DFT results

## Sr2InBi5 in Cmmm, +6.75% shear strain between [100] and [010]
HSE06 results
theoretical energy gap: 0.00 eV

## BaAmO<sub>3</sub> in C2/c
r2SCAN results
conduction-band effective mass: 3.50 m0

## monoclinic ZrO<sub>2</sub> in P2<sub>1</sub>/c, valence-band holes
HSE06+SOC results
peak τ-scaled power factor σS²/τ at 300 K: 15 ×10¹⁰ W/(m K² s)
peak τ-scaled power factor σS²/τ at 600 K: 28 ×10¹⁰ W/(m K² s)
peak τ-scaled power factor σS²/τ at 900 K: 40 ×10¹⁰ W/(m K² s)

## LaTaNbRu<sub>2</sub> in I-4m2
r2SCAN results
La-site V<sub>zz</sub>: 4.59 ×10²¹ V/m²
quadrupole asymmetry parameter for lanthanum: 0.00
size of the La NMR quadrupolar coupling C<sub>Q</sub>: 22.8 MHz
highest La NQR frequency: 4.90 MHz
Ta-site V<sub>zz</sub>: 26.7 ×10²¹ V/m²
quadrupole asymmetry parameter for tantalum: 0.00